{"formula": "CaO2 (001) covered by AgInTe2 (001)", "xc": "r2SCAN+rVV10", "work of separation W_sep [J m⁻²]": 0.72, "shortest film–substrate distance [angstrom]": 2.12, "interface dipole [eV]": 1.25}
{"formula": "YPdCuSn2", "sg": "I-4m2", "xc": "r2SCAN", "reflectivity at 450 nm [%]": 43, "reflectivity at 550 nm [%]": 45, "reflectivity at 633 nm [%]": 50, "reflectivity at 650 nm [%]": 52}